cubic AlFe₂W (Fm3̄m) / PET-OMat-S (machine-learned potential) (remark: not the ground state) / cell volume (16 atoms) 199.9 Å³